V$_{2}$Pd$_{8}$Ag (C2/m, no. 12); r2SCAN meta-GGA; V-3d N(E$_{F}$) per eV per V atom: 1.71; Pd-4d N(E$_{F}$) per eV per Pd atom: 0.44; Ag-4d N(E$_{F}$) per eV per Ag atom: 0.10
BaSrTi$_{2}$N$_{4}$ (P4mm, no. 99), conduction electrons; HSE06 with spin–orbit coupling; Seebeck coefficient (1e+18 cm⁻³ doping, 300 K): -465 μV K⁻¹; Seebeck coefficient (1e+19 cm⁻³ doping, 300 K): -267 μV K⁻¹; Seebeck coefficient (1e+20 cm⁻³ doping, 300 K): -81 μV K⁻¹
La2(SeO3)3 (Pnma), interstitial O; r2SCAN with HSE06 band edges (remark: further charges may be stable); E(0/−2) - E$_{VBM}$: 2.73 eV; E$_{CBM}$ - E(0/−2): 2.32 eV
Tl$_{3}$Fe$_{2}$Cl$_{8}$ (P-1, no. 2); r2SCAN+U+rVV10; heat of formation: -1.12 eV atom⁻¹
a-Zn$_{0.9}$Ga$_{0.1}$O$_{1.05}$/4H-SiC gate stack; r2SCAN with hybrid band edges (remark: a learned potential made the glass; this method failed a lab check: barrier for electrons); conduction band lineup (Zn$_{0.9}$Ga$_{0.1}$O$_{1.05}$ measured from 4H-SiC): -1.946 eV
HfRh$_{2}$IrB (P4/mmm, no. 123); r2SCAN meta-GGA; modulus of elasticity in shear: 114 GPa; Young's modulus of elasticity: 297 GPa; Poisson ratio (ν): 0.31; D$_{calc}$: 14 g cm⁻³; bulk modulus B: 256 GPa; universal anisotropy index A^U: 0.25
WMoPt4 (P4/mmm), +1.6% uniaxial strain along [001]; HSE06 hybrid DFT (remark: doubtful); strain energy: 2.909 meV/atom
TiTaW4 (Cmmm); r2SCAN meta-GGA; interband imaginary permittivity ε″ at 3 eV: 21; interband imaginary permittivity ε″ at 5 eV: 25
NaSrMnBr$_{5}$ (C2/c, no. 15); r2SCAN+U+rVV10; valence-band separation E$_{v1}$ − E$_{v2}$ within the VBM spin channel: 0.00 eV
Sc4AuSiN (Cmcm); r2SCAN meta-GGA; density of states at the Fermi level with spin-orbit coupling: 0.44 per eV per atom
Cu$_{3}$Cr$_{8}$SnS$_{16}$ (R3m, no. 160); r2SCAN meta-GGA; number of electrons in occupied 5p states per Sn atom: 1.9; number of electrons in occupied 3p states per S atom: 4.7; barycentre of the filled part of the S 3p band referenced to the Fermi energy: -3.58 eV
KNa$_{2}$SbCl$_{6}$ (R3, no. 146); r2SCAN with spin–orbit coupling; VB spin splitting: 9 meV; spin-splitting energy ΔE (CB): 22 meV; conduction-band spin-splitting coefficient α: 0.20 eV Å
GaCrIrO$_{6}$ (P4$_{2}$nm, no. 102); r2SCAN+U; average Bader volume per Ga atom: 6.9 Å^3; average Bader volume per Cr atom: 7.2 Å^3; average Bader volume per Ir atom: 10.9 Å^3; average Bader volume per O atom: 11.0 Å^3
AgTa3O8 (Ibam); r2SCAN meta-GGA; mean force-constant self-term for Ag: 41 N/m; mean force-constant self-term for Ta: 478 N/m; mean force-constant self-term for O: 250 N/m
SrLa$_{2}$Te$_{4}$ (Cmcm, no. 63); r2SCAN+rVV10; mean atomic volume: 38.1 Å^3/atom
C$_{8}$H$_{6}$F$_{3}$NO (P-1, no. 2), at 1.5 GPa; PET-OMat-S+D3(BJ) (machine-learned potential) (remark: without LO-TO splitting); highest-frequency Γ mode without LO–TO splitting: 3339 cm-1
tetragonal scheelite bismuth vanadate, interstitial H atom (H$_{i}$); r2SCAN with HSE06 band edges; ZPL for capture of a valence-band hole (initial charge state 0): 2.43 eV; reorganisation energy λ for hole capture by a centre of charge 0: 0.86 eV; ⟨ħω⟩ (h⁺ capture, initial q = 0): 76 meV; lower-bound Huang-Rhys factor for capture of a hole by the defect with charge 0: 11.3; classical nonradiative hole-trapping barrier (defect charge 0 before capture): 0.72 eV; luminescence band maximum for radiative capture of a hole by the defect with charge 0: 1.57 eV
C$_{10}$H$_{16}$Cl$_{4}$Se (C2/c, no. 15); r2SCAN+rVV10; elastic constant C$_{44}$: 7.2 GPa; elastic constant C$_{55}$: 7.7 GPa; elastic constant C$_{66}$: 6.3 GPa; elastic constant C$_{15}$: -3.1 GPa; elastic constant C$_{25}$: -0.6 GPa; elastic constant C$_{35}$: 1.2 GPa
LaPt2Al3 (P6/mmm); PET-OMAD-S (machine-learned potential); heat of formation: -0.94 eV atom⁻¹
GaSe on ZnPS3; r2SCAN+rVV10 with HSE06 band edges (remark: this method failed a lab check: barrier for holes); valence band lineup (ZnPS$_{3}$ measured from GaSe): -0.443 eV
BaFe$_{2}$Al$_{9}$ (P6/mmm, no. 191); r2SCAN meta-GGA; maximum spin moment within an atomic sphere: 1.19 μ_B
WRu$_{3}$ (I4/mmm, no. 139); r2SCAN meta-GGA; average partial charge on tungsten by Bader partitioning: 0.87 e; average partial charge on ruthenium by Bader partitioning: -0.29 e
LaScRh (P4/nmm, no. 129); r2SCAN meta-GGA; mean imaginary part of the interband dielectric function from 800 to 2500 nm: 25
La$_{3}$Cu$_{2}$ (C2/m, no. 12); r2SCAN meta-GGA; modulus of elasticity in shear: 11 GPa; Young's modulus of elasticity: 31 GPa